Simulation summary

| crystal | space group | system | functional | result |
|---|---|---|---|---|
| LiCa2Al | Fm-3m | - | r²SCAN | density 1.72 g/cm³; energy above competing phases -2 meV/atom; cohesive energy 2.51 eV/atom; states at Fermi level 0.63 per eV per atom |
| BaFeN2 | C2/c | - | r²SCAN | formation energy -0.54 eV per atom |
| Eu3Mn2CmO8 | Amm2 | - | r2SCAN+U | formation energy -2.95 eV per atom |
| kesterite Cu2ZnSnSe4 | - | Se 3d core level, reference: 2H-NbSe2, in space group 194 | r²SCAN | binding energy from the valence band top 54.18 eV; binding energy shift 1.08 eV; initial state part of the shift 0.83 eV; screening part of the shift 0.25 eV |